Zr4Ru3Ir (Pmmm, orthorhombic)
functional: r²SCAN
elastic modulus c11: 291 GPa
elastic modulus c12: 147 GPa
elastic modulus c13: 146 GPa
elastic modulus c22: 287 GPa
elastic modulus c23: 154 GPa
elastic modulus c33: 287 GPa

HfSSe, 2D slab, double layer, interlayer rotation 180°, Se at the Hf top site
functional: rev-vdW-DF2
remark: doubtful
electron affinity (EA): 5.18 eV

Mg4SeTe3 (I-42m, tetragonal)
functional: PET-OMAD-S (machine-learned potential)
E_f: -0.92 eV per atom

BaRh4Si3 (P4/mmm, tetragonal)
functional: r²SCAN
rigidity modulus: 56 GPa
Young's modulus E: 139 GPa

Ca2YRuO6 (P2_1/c, monoclinic)
functional: r²SCAN
calculated min. direct gap: 1.17 eV

MoO3(100) [Pnma]/InGaSb2(100) [P-4m2] [zincblende (110)] interface
functional: r²SCAN+rVV10 with HSE06 band edges
E_v(MoO3) - E_v(InGaSb2): -2.55 eV
E_c(MoO3) - E_c(InGaSb2): 0.542 eV

Co4NiSi5 (P4/m, tetragonal), neutral Si_Co defect, supercell of 30 atoms
functional: PBEsol
remark: doubtful
total spin moment per cell: 0.000 μ_B

Ta2NiRuSn2 (I-42d)
functional: r²SCAN
calculated band gap E_g: 0.43 eV

Mn4OF6 (P4_2/nmc, tetragonal)
functional: r²SCAN+U
bulk elastic modulus: 110 GPa

TiCo3Al2 (P4/mmm, tetragonal)
functional: MACE-MPA-0 (machine-learned potential)
Hill-averaged shear modulus G_H: 87.43 GPa
Young's modulus (Voigt–Reuss–Hill average): 224.5 GPa
c11: 236.9 GPa
c12: 143.3 GPa
c13: 129.3 GPa
c33: 282.2 GPa

WFe3P2 (Pmn21)
functional: r²SCAN
calculated band gap E_g: 0.00 eV

Na3AlS3 (P2_1/c, monoclinic)
functional: r²SCAN
rigidity modulus: 12.3 GPa
Young's modulus E: 32.4 GPa
Poisson's ratio (μ): 0.32
ρ_calc: 2.05 g/cm^3
incompressibility K: 28.9 GPa
universal elastic anisotropy index: 0.95